First-principles data

According to DFT-r2SCAN, Ca(BF$_4$)$_2$ (C2/c) (remark: without LO-TO splitting) has a top optical phonon of 1155 cm-1.